DFT results

rVV10 predicts that CuAu-ordered In0.5Ga0.5P has a volume of 24 Å³ per atom.
DFT (r2SCAN) predicts that Cm4SiS3 (I4/mmm) has a volume of 23 Å³ per atom.
DFT-PBEsol predicts that NaLaTi2O6 (P4/mmm) has a volume of 12 Å³ per atom.
DFT-PBEsol predicts that AuInTe2 (P1) (ε_biax = +1.6% in the (001) plane) has a volume of 30 Å³ per atom.